Q: What does DFT (r2SCAN) give for NpSi2 (I4_1/amd, tetragonal)?
A: The interband ε_2 at 0.5 eV is 94, the interband ε_2 at 0.75 eV is 54, the interband ε_2 at 1 eV is 38, the interband ε_2 at 1.25 eV is 35, the interband ε_2 at 1.5 eV is 31 and the interband ε_2 at 2 eV is 21.

Task: estimate the hybrid DFT (HSE06) result for BaSrZnAs2 (Cmc21) (on the lattice of BaSrZnP2).
Answer: theoretical minimum direct band gap 1.212 eV

Task: estimate the DFT (r2SCAN) result for Cr3Mg4Al4 (Cm, monoclinic) (cell parameters taken from Cr3Al4In4).
Answer: average nearest-neighbor distance 2.852 angstrom and average of the 12 shortest interatomic distances from the Mg site 2.964 angstrom

Q: What does EAM (force field) give for Ag5Cu2Au (Amm2, orthorhombic) (remark: doubtful: it relaxed to a cell whose proportions differ from the given one's by over 8%)?
A: The incompressibility is 117 GPa.

Q: What does r²SCAN with HSE06 band edges give for S on the F site in DyOF (R-3m, rhombohedral) (growth conditions most conducive to defect formation) (remark: further charges may be stable)?
A: The defect formation energy ΔH_D,q (q = +3, E_F = E_V) is -2.25 eV, the defect formation energy ΔH_D,q (q = +2, E_F = E_V) is -0.01 eV, the defect formation energy ΔH_D,q (q = +1, E_F = E_V) is 1.31 eV, the defect formation energy ΔH_D,q (q = 0, E_F = E_V) is 3.88 eV and the defect formation energy ΔH_D,q (q = -1, E_F = E_V) is 6.08 eV.

Task: estimate the DFT (r2SCAN) result for VRh6Ge (P4/mmm).
Answer: ρλ along the worst axis 10.5 ×10⁻¹⁶ Ω m²

Task: estimate the DFT (r2SCAN) result for Nb4BSe5 (C2/m, monoclinic).
Answer: modulus of rigidity (G) 52.5 GPa, Young's modulus 127 GPa, negative ratio of transverse to axial strain 0.21, ρ_calc 6.54 g/cm^3, hydrostatic bulk modulus 71.2 GPa and universal elastic anisotropy index 0.47

Q: What does rev-vdW-DF2 give for Ne63Ag (Fm-3m) (remark: the magnetic order is undecided)?
A: The net spin moment is 0.0 μB per atom.

Task: estimate the r²SCAN+U result for Cu5O4 (P-1, triclinic).
Answer: min(E_non-FM) − E_FM -40 meV per magnetic atom

Q: What does r²SCAN+rVV10 give for Y2ScIn3Se6 (C2/m)?
A: The phonon cutoff frequency is 256 cm^-1, the ω_LO,max at Γ is 256 cm^-1, the average phonon frequency is 115 cm^-1, the Debye temperature from the mean lattice vibrational frequency is 220 K, the widest phononic band gap is 0 cm^-1 and the zero-point vibrational energy is 21.3 meV/atom.

Task: estimate the DFT (r2SCAN) result for a (0001)-oriented surface of K2Mg2Si2O7 (P-31m, trigonal) (terminated by half a plane of K2O, with Si beneath).
Answer: shift of the outer K atoms toward the vacuum, relative to the slab midplane -0.04 angstrom and shift of the outer O atoms toward the vacuum, relative to the slab midplane 0.00 angstrom

Task: estimate the DFT (r2SCAN) result for MgNb2O4 (Pbcm).
Answer: energy above hull (E_hull) 37 meV/atom, cohesive energy of the solid 6.42 eV per atom and ρ_calc 5.73 g/cm^3